According to r²SCAN+rVV10, a-SiAlMgOx (Si:Al:Mg = 57:27:16) (remark: a learned potential made the glass) has a density ρ of 2.593 g cm⁻³, a Young's modulus E of 82.997 GPa, a mean coordination of the cations of 4.153, an avg. bond length of 1.739 angstrom and an energy of formation from the elements of -3.007 eV per atom.

According to DFT-r2SCAN, CaLaCo4 (No. 160) has a Co–Co nearest-neighbor distance of 2.49 angstrom, a shortest Ca–Co bond length of 2.96 angstrom and a shortest La–Co bond length of 2.96 angstrom.

At the r²SCAN+D3(BJ) level, N (P63/mmc) (at 1.5 GPa) shows a lowest zone-center optical phonon frequency (negative if imaginary) of -65.33 cm^-1.

At the r²SCAN+rVV10 level, Sc2PTe2 (No. 166) shows a colour parameter L* of 60, a CIE a* of 3, a color parameter b* of -7 and a CIELAB chroma of 8.

According to SevenNet-0 (machine-learned potential), RbVSe2 (No. 119) has a K0 of 22 GPa.

According to r²SCAN+rVV10, CsGeTaS5 (No. 2) has a bandgap pressure coefficient αP of -141 meV/GPa, a calculated ∂Eg/∂(ln V) of 2.56 eV, a calculated V(∂Eg^dir/∂V) of 2.34 eV and a modulus of hydrostatic compression of 18.1 GPa.

At the rVV10 level, Bi4SSe3Te2 (No. 160) shows a lowest zone-center optical phonon frequency (negative if imaginary) of 18.14 cm^-1.

At the r²SCAN+rVV10 level, RbBeP (No. 194) (temperature: 300) shows a max. principal κL (300 K, BTE, r2SCAN) of 16.79 W/(m·K), a direction-averaged phonon thermal conductivity of the isotopically pure crystal at 300 K from the Boltzmann transport equation with r2SCAN of 12.97 W/(m·K), a Γ_4ph/Γ_total of heat-carrying phonons at 300 K (r2SCAN, BTE) of 12.0 %, a Λ50 at 300 K (phonon BTE, r2SCAN) of 26.8 nm, a BTE-calculated LTC along the a axis at 300 K using r2SCAN of 16.79 W/(m·K) and a b-axis lattice thermal conductivity at 300 K from the Boltzmann transport equation with r2SCAN of 16.79 W/(m·K).

At the DFT-r2SCAN level, CrNi2B4 (No. 71) shows a K0 of 258 GPa.

At the PET-MAD-S 1.6 (machine-learned potential) level, SnC3Si12 (No. 42) shows a polycrystalline shear modulus in the Voigt-Reuss-Hill approximation of 69.53 GPa, an E_Hill of 172.0 GPa, a maximum phonon frequency at Γ (simulation cell) of 702.4 cm^-1, a Poisson's ratio (Voigt–Reuss–Hill average) of 0.237, a longitudinal sound velocity vl (polycrystalline) of 8.054 km/s and a S-wave velocity of the polycrystalline material of 4.729 km/s.

According to DFT-r2SCAN, Mn3Pd2Pt3 (No. 65) has a magnetization M of 0.51 Bohr magnetons per atom.

According to r²SCAN+rVV10, I41md NbAs(103) on C2/m TiO(001) has a work of separation W_sep of 2.14 J/m², a minimum atom–atom distance between film and substrate of 2.31 angstrom and a junction contact potential of 2.04 eV.

At the r²SCAN+rVV10 level, ordered CdTe0.5S0.5 (No. 122) (at 300 K) shows a frequency ω at which the normalized cumulative κL of 100 nm grains reaches 50% of 33 cm^-1 and a frequency ω at which the normalized cumulative κL of 100 nm grains reaches 90% of 92 cm^-1.

According to DFT-r2SCAN, V8Tc (No. 139) has a V/N of 13.3 Å³ per atom.

At the DFT-r2SCAN level, Hf7Ti2Hg6 (No. 165) shows a V/N of 21.5 Å³ per atom.

At the HSE06 with spin–orbit coupling level, valence-band holes in C12H10Cl2HgN2O4 (No. 2) shows a S (600 K, doping 1e+18 cm⁻³) of 678 μV/K, a S (600 K, doping 1e+19 cm⁻³) of 479 μV/K, a S (600 K, doping 1e+20 cm⁻³) of 279 μV/K and a S (600 K, doping 1e+21 cm⁻³) of 76 μV/K.

According to r²SCAN+rVV10, Fm-3m Cs2TeCl6(100) on Pbcn BiVO4(010) has a work of separation W_sep of 0.241 J/m², a minimum atom–atom distance between film and substrate of 3.05 angstrom and an interface dipole Δ of -1.16 eV.

According to DFT-r2SCAN, SrZn2Ga6 (No. 123) has a mean Sr Bader volume of 20.3 Å3, a mean Zn Bader volume of 19.3 Å3 and a mean Ga Bader volume of 19.5 Å3.

According to r²SCAN+rVV10, the (211) facet of Sn3As3P (No. 199) (remark: may be polar) has a surface energy γ of 0.77 J/m².

At the DFT-HSE06 level, C22H14N4O4 (No. 2) shows a calculated bandgap energy of 1.98 eV.

At the HSE06 with spin–orbit coupling level, CdSnSbP (No. 9) shows a ni at 300 K of 2.3e+13 cm^-3, a ni at 600 K of 2e+16 cm^-3 and a ni at 900 K of 2.9e+17 cm^-3.

At the r²SCAN+U level, BaCrSbO6 (No. 149) shows a largest magnetic moment from the spin density integrated over an atomic sphere of 1.02 Bohr magnetons.

At the r²SCAN+rVV10 level, ML SnSe contacted by Ti3C2Cl2 shows a work of separation without relaxation of 0.275 J/m², an interlayer distance of 3.37 angstrom, a WF of the contact of 4.52 eV and a shift of the vacuum level caused by the 2D overlayer of 0.00438 eV.

According to DFT-r2SCAN, MgTiPd2Cu2Al2 (No. 115) has a calculated bandgap energy of 0.00 eV.

According to r²SCAN+rVV10 with HSE06 band edges, Ca(111) on AlN(10−10) (wurtzite structure) has an n-type Schottky barrier height of 2.26 eV.

At the DFT-r2SCAN level, BaZnIn2Al (No. 119) shows an electric field gradient Vzz at Al of -1.76 ×10²¹ V/m², a quadrupole asymmetry parameter for aluminum of 0.00, a magnitude of e²qQ/h at the Al site of 6.22 MHz and a highest ν_NQR(Al) of 1.87 MHz.

According to DFT-r2SCAN, Mn3Co2Ga (No. 65) has a spin-spiral energy gain over the lowest collinear state of 0.0 meV per magnetic atom, a spin-spiral twist rate q of 0 ° per nm and a spin-spiral turn angle between the closest neighbors that turn, measured from collinear alignment of 0.00 degrees.

At the DFT-r2SCAN level, LaAgW2O8 (P-1) shows an electric field gradient Vzz at W of -28.1 ×10²¹ V/m² and a quadrupole asymmetry parameter for tungsten of 0.56.

According to r²SCAN+rVV10, LiPd(10-11) (P-6m2) on a LiTaO3(11-20) (R3c) substrate has a minimum atom–atom distance between film and substrate of 1.82 angstrom and an interface dipole Δ of -0.40 eV.

According to DFT-r2SCAN, Ag3P11 (No. 8) has a Fröhlich coupling constant αh of 0.067 and an electron Fröhlich coupling constant of 0.080.

According to r²SCAN+rVV10, Nb5Si3(100) (I4/mcm) on a MoP(10-10) (P-6m2) substrate has a work of separation W_sep of 3.65 J/m², a minimum atom–atom distance between film and substrate of 2.37 angstrom and a junction contact potential of -1.41 eV.

According to r²SCAN+rVV10 with HSE06 band edges, the point defect F_Se in Tl2HfSe3 (No. 11) (site 2e at 0.13 0.25 0.69, in the growth that favours it most) has a formation energy with the Fermi level at midgap of 0.45 eV.